{"formula": "Sc5Ir4Ge10", "sg": "P4/mbm", "xc": "DFT-r2SCAN", "unit cell volume [Å³]": 673.4, "number of formula units Z": 2}
{"formula": "SrFe2S4", "sg": "I4/m", "xc": "DFT-PBEsol", "unit-cell volume (14 atoms) [Å³]": 270.2, "volume per atom [Å³]": 19.30}
{"formula": "BiSbAs2O10", "sg": "P-1", "xc": "MACE-MPA-0 (machine-learned potential)", "unit cell volume (Z = 1) [Å³]": 206.2}
{"formula": "K2CuNbS4", "sg": "Fddd", "xc": "RPBE", "volume of the conventional unit cell (64 atoms) [Å³]": 1923}
{"formula": "C5H7I2N5", "sg": "Pnma", "xc": "rVV10", "conventional cell volume (Z = 4) [Å³]": 1011}
{"formula": "TiMoC", "sg": "P3m1", "xc": "PET-OMAD-S (machine-learned potential)", "volume of the conventional unit cell (Z = 1) [Å³]": 36.82, "volume per atom [Å³]": 12.27}
{"formula": "lithium fluoride", "sg": "F-43m", "xc": "DFT-PBE", "volume of the unit cell (Z = 4) [Å³]": 82.88}
{"formula": "Sr2HfTiO6", "sg": "Fm-3m", "xc": "PET-OMAD-S (machine-learned potential)", "conventional cell volume [Å³]": 508.6, "number of formula units Z": 4}
{"formula": "Ag8Mg16Ga7SbTe32", "sg": "I-42m", "xc": "HSEsol", "conventional cell volume [Å³]": 4064, "number of formula units Z": 2}
{"formula": "Mg3VO4", "sg": "Cmmm", "xc": "SevenNet-0 (machine-learned potential)", "unit cell volume [Å³]": 158.5, "number of formula units Z": 2}
{"formula": "CoFe2Ni", "sg": "Cmmm", "xc": "PET-OMat-S (machine-learned potential)", "unit cell volume (8 atoms) [Å³]": 89.89}
{"formula": "Zr3Zn3N", "sg": "Fd-3m", "xc": "DFT-PBEsol", "cell volume V [Å³]": 1721, "number of atoms in the cell": 112}
{"formula": "K4InBr5", "sg": "I4/m", "xc": "DFT-PBEsol", "volume of the unit cell (20 atoms) [Å³]": 699.4, "volume per atom [Å³]": 34.97}
{"formula": "AlGa", "sg": "R-3m", "xc": "MACE-MPA-0 (machine-learned potential)", "unit cell volume (hexagonal axes) [Å³]": 103.9, "number of formula units Z": 3, "volume per atom [Å³]": 17.32}
{"formula": "LaCoHf2N4", "sg": "Cmcm", "xc": "DFT-r2SCAN", "cell volume (32 atoms) [Å³]": 402.9}
{"formula": "In3PAsSb", "sg": "C2221", "xc": "DFT-PBEsol", "cell volume (Z = 4) [Å³]": 699.5, "volume per atom [Å³]": 29.15}
{"formula": "Ca2FeNbO6", "sg": "R3", "xc": "PBE+U", "cell volume (hexagonal axes) [Å³]": 368.4, "number of atoms in the cell": 30}
{"formula": "Y2CdP2Br2", "sg": "R3m", "xc": "DFT-r2SCAN", "cell volume V (hexagonal axes, Z = 6) [Å³]": 1236}
{"formula": "chalcopyrite silver gallium sulfide", "sg": "I-42d", "xc": "DFT-PBE", "unit cell volume (16 atoms) [Å³]": 353.6}
{"formula": "Tl2BiOF5", "sg": "I4mm", "xc": "DFT-HSE06", "volume of the conventional unit cell (Z = 2) [Å³]": 383.4, "volume per atom [Å³]": 21.30}
{"formula": "YAgSn", "sg": "P-6m2", "xc": "PET-OMAD-S (machine-learned potential)", "unit cell volume [Å³]": 137.6, "number of formula units Z": 2}
{"formula": "Be2GeSiN4", "sg": "Pc", "xc": "DFT-r2SCAN", "unit cell volume [Å³]": 140.0, "number of formula units Z": 2, "volume per atom [Å³]": 8.750}
{"formula": "cadmium disulfate", "sg": "P-1", "xc": "DFT-r2SCAN", "volume of the conventional unit cell (20 atoms) [Å³]": 321.4}
{"formula": "BaCu2GeS4", "sg": "P3121", "xc": "PBE0", "unit-cell volume (24 atoms) [Å³]": 525.4}